Li3BaReN3 (space group R-3, no. 148) / r2SCAN / mean Li Bader volume 3.2 Å3 / mean Ba Bader volume 23.0 Å3 / mean Re Bader volume 16.5 Å3 / mean N Bader volume 17.9 Å3
Y3GeC (space group Cmcm, no. 63) / r2SCAN / mean Y Bader volume 17.6 Å3 / mean Ge Bader volume 36.4 Å3 / mean C Bader volume 21.1 Å3
Rb4CuAuP2 (space group C2/m, no. 12) / r²SCAN+rVV10 / mean Rb Bader volume 27.8 Å3 / mean Cu Bader volume 22.0 Å3 / mean Au Bader volume 31.6 Å3 / mean P Bader volume 34.1 Å3
Mn2Ir6B (space group Fm-3m) / r2SCAN / mean Mn Bader volume 9.7 Å3 / mean Ir Bader volume 16.4 Å3 / mean B Bader volume 4.8 Å3
VNi14Sn (space group P4/mmm, no. 123) / r2SCAN / mean V Bader volume 9.4 Å3 / mean Ni Bader volume 11.1 Å3 / mean Sn Bader volume 13.9 Å3
MgZr2Rh2 (space group P4/mbm, no. 127) / r2SCAN / mean Mg Bader volume 8.0 Å3 / mean Zr Bader volume 14.8 Å3 / mean Rh Bader volume 27.9 Å3
monoclinic WO3 (space group P21/c) / r2SCAN / mean W Bader volume 9.0 Å3 / mean O Bader volume 14.6 Å3
In11Sn (space group P6/mmm, no. 191) / r2SCAN / mean In Bader volume 26.3 Å3 / mean Sn Bader volume 29.6 Å3
ZrCo4Rh (space group F-43m, no. 216) / r2SCAN / mean Zr Bader volume 12.5 Å3 / mean Co Bader volume 11.9 Å3 / mean Rh Bader volume 17.6 Å3
VB3 (space group Amm2, no. 38) / r2SCAN / mean V Bader volume 8.1 Å3 / mean B Bader volume 7.3 Å3
LiAsF6·3H2O (space group P63mc, no. 186) / r²SCAN+rVV10 / mean Li Bader volume 2.9 Å3 / mean H Bader volume 2.1 Å3 / mean As Bader volume 5.0 Å3 / mean O Bader volume 15.9 Å3 / mean F Bader volume 14.7 Å3
Sr4Al6O12S (space group I-43m, no. 217) / r2SCAN / mean Sr Bader volume 20.1 Å3 / mean Al Bader volume 3.5 Å3 / mean O Bader volume 20.2 Å3 / mean S Bader volume 54.6 Å3
Ca8Pt2Au3 (space group Cmmm, no. 65) / r2SCAN / mean Ca Bader volume 16.1 Å3 / mean Pt Bader volume 50.1 Å3 / mean Au Bader volume 41.6 Å3
La2RhZn4Ga3 (space group P-4m2, no. 115) / r2SCAN / mean La Bader volume 22.6 Å3 / mean Rh Bader volume 21.5 Å3 / mean Zn Bader volume 16.6 Å3 / mean Ga Bader volume 19.7 Å3
CaGa4O7 (space group C2/c, no. 15) / r2SCAN / mean Ca Bader volume 12.7 Å3 / mean Ga Bader volume 8.8 Å3 / mean O Bader volume 16.3 Å3
ZnTi(BO3)2 (space group P21/c) / r2SCAN / mean Zn Bader volume 8.8 Å3 / mean Ti Bader volume 6.8 Å3 / mean B Bader volume 1.4 Å3 / mean O Bader volume 12.6 Å3
C12H16Br2CuN8 (space group C2/c, no. 15) / r²SCAN+rVV10 / mean Cu Bader volume 11.5 Å3 / mean C Bader volume 10.2 Å3 / mean N Bader volume 13.7 Å3 / mean H Bader volume 5.1 Å3 / mean Br Bader volume 39.4 Å3
LaSc5In3 (space group P-62m, no. 189) / r2SCAN / mean La Bader volume 26.2 Å3 / mean Sc Bader volume 14.9 Å3 / mean In Bader volume 40.0 Å3
NbV8Al2 (space group C2/m, no. 12) / r2SCAN / mean Nb Bader volume 17.5 Å3 / mean V Bader volume 13.7 Å3 / mean Al Bader volume 15.4 Å3
NaBeZnAs2 (space group C2/m, no. 12) / r2SCAN / mean Na Bader volume 9.5 Å3 / mean Be Bader volume 3.0 Å3 / mean Zn Bader volume 14.8 Å3 / mean As Bader volume 32.0 Å3
Na2CuAsS4 (space group I-4, no. 82) / r2SCAN / mean Na Bader volume 10.5 Å3 / mean Cu Bader volume 14.3 Å3 / mean As Bader volume 14.8 Å3 / mean S Bader volume 31.8 Å3
V3Cr2Ga3 (space group Imm2) / r2SCAN / mean V Bader volume 12.0 Å3 / mean Cr Bader volume 13.3 Å3 / mean Ga Bader volume 16.9 Å3
olivine-type BeAl2O4 / r2SCAN / mean Be Bader volume 1.3 Å3 / mean Al Bader volume 3.2 Å3 / mean O Bader volume 12.3 Å3
CaPd6In5 (space group Cmmm, no. 65) / r2SCAN / mean Ca Bader volume 12.0 Å3 / mean Pd Bader volume 19.7 Å3 / mean In Bader volume 17.1 Å3
ScRuIn5 (space group P4/mmm) / r2SCAN / mean Sc Bader volume 13.2 Å3 / mean Ru Bader volume 21.2 Å3 / mean In Bader volume 23.7 Å3
Cs2As2OF10 (space group P21/m) / r2SCAN / mean Cs Bader volume 36.0 Å3 / mean As Bader volume 5.2 Å3 / mean O Bader volume 13.5 Å3 / mean F Bader volume 15.4 Å3
CsUO3 (space group Pm-3m) / r²SCAN+U / mean Cs Bader volume 27.4 Å3 / mean U Bader volume 15.5 Å3 / mean O Bader volume 13.9 Å3
TaFeB2 (space group Pnma, no. 62) / r2SCAN / mean Ta Bader volume 11.8 Å3 / mean Fe Bader volume 9.9 Å3 / mean B Bader volume 8.5 Å3
(NH4)4HgBr6 (space group P4/mnc) / r²SCAN+rVV10 / mean N Bader volume 14.9 Å3 / mean H Bader volume 3.0 Å3 / mean Hg Bader volume 23.0 Å3 / mean Br Bader volume 37.7 Å3
NaBr3 (space group Pnma, no. 62) / r²SCAN+rVV10 / mean Na Bader volume 10.3 Å3 / mean Br Bader volume 36.8 Å3
Sc4RhPdGa2 (space group R-3m, no. 166) / r2SCAN / mean Sc Bader volume 11.2 Å3 / mean Rh Bader volume 26.9 Å3 / mean Pd Bader volume 26.1 Å3 / mean Ga Bader volume 23.2 Å3
Rb3NpSn2Te6 (space group C2/m, no. 12) / r²SCAN+rVV10 / mean Rb Bader volume 30.3 Å3 / mean Np Bader volume 22.7 Å3 / mean Sn Bader volume 25.0 Å3 / mean Te Bader volume 47.8 Å3